Calculated properties

hybrid DFT (HSE06) run on melt-quenched amorphous zinc-tin-oxygen (20 at.% Zn, 20 at.% Sn and 60 at.% O), interstitial C atom (remark: this method failed its lab check; a learned potential made the glass; only 2 of 6 sites gave a value) finished: standard deviation over sites of the +2/+1 transition level above the valence band edge = 0.13 eV, standard deviation over sites of the +1/0 transition level above the valence band edge = 0.23 eV
an independent-particle absorption spectrum (r2SCAN, shifted to HSE06+D3's gap) run on Bi2SrLi2K2 (R-3m) finished: computed absorption onset relative to the band gap = 0.23 eV
DFT (PBEsol) run on Au2Cu (Pnma), (010) surface, 8.0 Å film finished: average nearest-neighbor distance = 2.605 angstrom, separation of the film's two opposite outermost atomic planes = 6.223 angstrom, shortest nearest-neighbor distance = 2.598 angstrom
DFT (PBEsol) run on NiMg2Si(11-20) surface (P63/mmc), 10.2 Å film (remark: doubtful) finished: DOS near E_F (about ±0.2 eV) = 0.276 states/eV per atom
PET-OMat-S (machine-learned potential) run on ZrCr2AlC2 (P63/mmc) finished: mean atomic volume = 12.1 Å³/atom
r2SCAN with HSE06 band edges run on Zn4P6ON12 (I-43m), N on the O site (remark: further charges may be stable) finished: zero-phonon line for electron capture in charge state 0 = 3.64 eV, Franck–Condon shift for electron capture at charge 0 = 0.79 eV, avg. phonon energy (e⁻ capture at q = 0) = 51 meV, Huang–Rhys factor (lower bound) for electron capture in the 0 charge state = 15.4, classical electron capture barrier for charge state 0 = 2.59 eV, peak emission energy E_em for electron capture at charge 0 (if radiative) = 2.86 eV
DFT (r2SCAN) run on Cu3Pd2Ni (P4/mmm) finished: average net Bader charge per Ni atom = 0.07 e, average net Bader charge per Pd atom = -0.28 e, average net Bader charge per Cu atom = 0.17 e
HSE06 with spin–orbit coupling run on Sb2OSeS (C2/m), free carriers (electrons) finished: thermopower S with 1e+18 carriers/cm³ at 300 K = -473 μV/K, thermopower S with 1e+19 carriers/cm³ at 300 K = -282 μV/K, thermopower S with 1e+20 carriers/cm³ at 300 K = -121 μV/K, thermopower S with 1e+21 carriers/cm³ at 300 K = -17 μV/K